InGa2N3 (Cmc21), Mg on In's site | DD-RSH-CAM | ε(−/0) − Ev: 0.09 eV | Ec − ε(−/0): 2.34 eV
CuMnCaC (P4/nmm) | DFT-r2SCAN | C_abs/V of a small sphere in water (400–700 nm): 22 μm²/μm³ | C_abs/V of a small sphere in water (700–1350 nm): 6.9 μm²/μm³
La3Ag2In9 (Immm) | DFT-r2SCAN | ρλ product along the least favorable axis: 35.0 ×10⁻¹⁶ Ω m²
Sn2InMgSr (I-4m2) | DFT-r2SCAN | perceptual lightness L*: 79 | CIE a*: -1 | CIELAB b*: -4 | C*: 4
NiMgSi (P4/nmm) | DFT-r2SCAN | PDOS(EF) of nickel 3d orbitals per eV per atom of Ni: 0.62 | PDOS(EF) of silicon 3p orbitals per eV per atom of Si: 0.57
Al2RuNi9 (P4/mmm) | DFT-r2SCAN | mean net atomic charge of Ni from Bader analysis: -0.45 e | mean net atomic charge of Ru from Bader analysis: -0.03 e | mean net atomic charge of Al from Bader analysis: 2.02 e
RuLa2Sr (R-3m) | DFT-r2SCAN | ΔEf: -0.16 eV/atom
Bi4P6Se18 (P-1), Sb substituting for Se, lattice site 2i, frac. coords [0.39, 0.83, 0.93] | DFT-HSE06 | ε(+/3+) − Ev: 0.56 eV | Ec − ε(+/3+): 1.48 eV | ε(−/+) − Ev: 1.08 eV | Ec − ε(−/+): 0.96 eV
Pd2ZrHf2 (P4/mbm) | DFT-r2SCAN | average atomic basin volume of hafnium from Bader analysis: 15.5 Å^3 | average atomic basin volume of zirconium from Bader analysis: 19.2 Å^3 | average atomic basin volume of palladium from Bader analysis: 23.4 Å^3
NiHoSb2 (P4/nmm) | DFT-r2SCAN | number of electrons in occupied 5p states per Sb atom: 3.5 | EF-referenced center of mass of the occupied Sb 5p partial DOS: -3.43 eV
Al2AgTa (P4/mmm) | DFT (LDA) | D(E) averaged from about 0.2 eV below to about 0.2 eV above EF: 0.302 states/eV per atom | ⟨vF⟩: 5.492 10⁵ m/s
HfTe3O8 (Ia-3) | DFT-HSE06 | calculated energy band gap: 5.32 eV
ZnTaO3 (P-1), (001) surface, ending in O over TaO, from the bulk band edges | DFT-HSE06 | valence band maximum below the vacuum level: 6.61 eV
Sr2PdO3(001)/Si3Ge(210) [diamond structure (310)] junction, coincidence cell 2 | r2SCAN+rVV10 with HSE06 band edges | valence band lineup (film measured from the substrate): -1.07 eV | conduction band lineup (film measured from the substrate): 0.134 eV
CdSiAsP (Cc), Cd vacancy | r2SCAN with HSE06 band edges | N_unpaired (q = +2): 0.00 | N_unpaired (q = 0): 0.00 | N_unpaired (q = -1): 1 | N_unpaired (q = -2): 0.00
Ti3Cr7La7Ba3O30 (P1) | r2SCAN+U | saturation magnetisation μ_0M_s: 0.058 T
PbFCl-type ZrOS | DFT-r2SCAN | magnetization M: 0.00 Bohr magnetons per atom
Th3P4-type Hf3N4, N self-interstitial | r2SCAN with HSE06 band edges | free-to-bound emission linewidth at 300 K (electron capture in charge state 0): 0.53 eV
Y4NiCr3O12 (P-1) | r2SCAN+U | stiffness coefficient c44: 119 GPa | stiffness coefficient c55: 89.6 GPa | stiffness coefficient c66: 105 GPa | stiffness coefficient c14: 0.5 GPa | stiffness coefficient c15: -4.1 GPa | stiffness coefficient c16: 4.3 GPa
MoGaSrO5 (C2/c) | r2SCAN+U | hydrostatic pressure coefficient of the energy gap: -23.7 meV/GPa | calculated band-gap deformation potential dE_g/d ln V: 2.66 eV | calculated dE_g^dir/d ln V: -0.10 eV | logarithmic derivative of the magnetic moment with respect to volume: 0.06 | bulk modulus: 112 GPa
La3Cu4 (Cmcm) | DFT-r2SCAN | B0: 62 GPa
Pt2Ni21B6 (Fm-3m) | r2SCAN + spin-orbit coupling | magnetic polarization J (spin only): 0.13 T
AlNbHf2C4 (Pmmm) | DFT-HSE06 | volume: 11.5 A^3/atom
TaTe4I (P-1), interstitial H, in the growth that favours it most | r2SCAN+rVV10 with HSE06 band edges (remark: further charges may be stable) | defect formation energy at the valence band maximum (q = +1): 0.79 eV | defect formation energy at the valence band maximum (q = -1): 1.96 eV
Ru5NbTi4 (P4/mmm) | DFT-r2SCAN (remark: metallic, and in good metals electrons carry most of the heat) | K/μ: 2.17 | compressional wave velocity: 6.51 km s⁻¹ | shear wave velocity: 3.48 km s⁻¹ | average elastic wave velocity vm: 3.89 km s⁻¹ | Debye temperature: 473 K | amorphous limit of the lattice thermal conductivity: 1.3 W/(m·K)
Eu2K5Si4O13F (P21/m) | DFT-HSE06 | calculated energy band gap: 3.35 eV
SnHgCuAgSe4 (I-4) | DFT-r2SCAN | lowest optical-branch frequency at the BZ center (negative for an imaginary mode): 25.61 cm⁻¹ | direction-averaged lattice contribution to the thermal conductivity at 300 K: 0.989 W/(m·K) | c-axis lattice thermal conductivity at 300 K: 0.906 W/(m·K) | mean phonon thermal conductivity κph at 300 K, excluding phonon-isotope scattering: 0.992 W/(m·K)
CO2 phase V | r2SCAN+rVV10 | calculated density: 3.26 g/cc | formation energy with respect to competing phases: 365 meV atom⁻¹ | cohesive energy: 5.49 eV/atom [measured: CO2 (solid, Pa-3): density 1.56 g/cm³ (solid)]
Li3BO (R-3m) | DFT-r2SCAN | volume: 9.6 A^3/atom
B2 AuLu (Pm-3m) | DFT-r2SCAN | density of states at the Fermi level: 0.45 per eV per atom
CeCoPH (P4/nmm) | DFT-r2SCAN | ρλ product along the least favorable axis: 33.0 ×10⁻¹⁶ Ω m² | spin polarization of the current: 95 %
Lu2TaNbO8 (P-1) | MS-PBEl | calculated direct band gap: 4.018 eV